Simulation summary

Within r2SCAN+rVV10, Y3HfSb5 (P63/mcm) is found to have a states at the Fermi level of 0.38 per eV per atom.
Within r2SCAN meta-GGA, tetragonal Y₂Ni₃GaSn₄ (P-4m2, No. 115) is found to have a states at the Fermi level of 0.36 per eV per atom.